Crystal  Symmetry  Theory  Unit cell volume (Z = 4) [Å³]  Volume per atom [Å³]
BaCoO3  Pbcm  r²SCAN+U  305.8  15.29